{"compound": "BaIrIn2", "space_group": "Cmcm", "method": "r2SCAN", "unit cell volume [Å³]": 421.4, "number of atoms in the cell": 16}
{"compound": "lutetium orthoaluminate", "space_group": "#161", "method": "r2SCAN", "unit cell volume (hexagonal axes, 30 atoms) [Å³]": 299.5}
{"compound": "RbAuSi4As4", "space_group": "#10", "method": "r²SCAN+rVV10", "unit cell volume [Å³]": 247.5, "number of formula units Z": 1}
{"compound": "K2Ag2GeSe4", "space_group": "#70", "method": "PBEsol", "unit cell volume (72 atoms) [Å³]": 1924}